Computed values

Ga2HfSi4Ti3 (Cm)
functional: BEEF-vdW
cell volume per atom: 16 Å³/atom

MgBe2S3 (P-4m2)
functional: HSE06
cell volume per atom: 17 Å³/atom

Rh4Zn3Si (I4/mmm)
functional: r2SCAN
cell volume per atom: 13 Å³/atom

AlO4V (P2/c)
functional: r2SCAN
cell volume per atom: 9 Å³/atom